Computed values

At the HSE06 hybrid DFT level, a neutral missing Nb atom (15-fold site) in Sn2GaNb5 in C2/c (supercell of 32 atoms) shows a N(E) within ~0.4 eV of E_F of 0.487 states/eV per atom. According to LAK, Sn5GeSiC3 in Cm has a N(E) within ~0.4 eV of E_F of 0.068 states/eV per atom.